P63/mmc Ho(10-11) on Cmce P(010) | r²SCAN+rVV10 | minimum atom–atom distance between film and substrate: 2.61 Å | interface dipole potential step ΔV: -1.30 eV
hexagonal ZrNi3 (10-10) deposited on tetragonal InGaP2 (100) [zincblende (110)] | r²SCAN+rVV10 | minimum atom–atom distance between film and substrate: 2.11 Å | interface dipole potential step ΔV: 0.20 eV
monoclinic CuAl (10-1) deposited on monoclinic B4C (010) | r²SCAN+rVV10 | minimum atom–atom distance between film and substrate: 1.96 Å
tetragonal CuAl2 (110) deposited on trigonal SrMg2Bi2 (0001) | r²SCAN+rVV10 | minimum atom–atom distance between film and substrate: 2.77 Å
bcc Na (100) deposited on cubic PbSe (100) | r²SCAN+rVV10 | minimum atom–atom distance between film and substrate: 2.79 Å
cubic V3Sb (100) deposited on orthorhombic Cs2S3 (010) | r²SCAN+rVV10 | minimum atom–atom distance between film and substrate: 2.12 Å | interface dipole potential step ΔV: 1.32 eV
P-4m2 InGaSb2(001) [zincblende (100)] on F-43m AlSb(100), fit 2 | r²SCAN+rVV10 | d_min across the interface: 2.66 Å
cubic LaSn3 (100) deposited on cubic Cu3NbS4 (100) | r²SCAN+rVV10 | minimum atom–atom distance between film and substrate: 2.55 Å
Cmcm YSi(010) on C2/c Bi2Se3O10(110) | r²SCAN+rVV10 | minimum atom–atom distance between film and substrate: 2.03 Å | interface dipole potential step ΔV: -1.75 eV
tetragonal TiGa3 (112) deposited on ferroelectric orthorhombic ZrO2 (100) | r²SCAN+rVV10 | minimum atom–atom distance between film and substrate: 1.94 Å | interface dipole potential step ΔV: 0.06 eV
tetragonal MoSi2 (001) deposited on vacancy-ordered double perovskite Cs2ZrCl6 (100) | r²SCAN+rVV10 | minimum atom–atom distance between film and substrate: 2.94 Å | interface dipole potential step ΔV: 0.90 eV
C49 ZrSi2 (021) deposited on hexagonal CaAgP (10-10) | r²SCAN+rVV10 | minimum atom–atom distance between film and substrate: 2.23 Å | interface dipole potential step ΔV: 1.37 eV
Im-3m Cr(110) on P-421m BaTe3(100) | r²SCAN+rVV10 | minimum atom–atom distance between film and substrate: 2.53 Å | interface dipole potential step ΔV: -0.33 eV
hexagonal Ti2AlC (0001) deposited on monoclinic As2Te3 (100) | r²SCAN+rVV10 | minimum atom–atom distance between film and substrate: 2.52 Å | interface dipole potential step ΔV: 0.04 eV
hcp Tl (0001) deposited on tetragonal Ba2TiSi2O8 (110) | r²SCAN+rVV10 | minimum atom–atom distance between film and substrate: 2.44 Å
SiO2 (101) (I-42d) deposited on orthorhombic As2O5 (101), coincidence cell 2 | r²SCAN+rVV10 | minimum atom–atom distance between film and substrate: 1.68 Å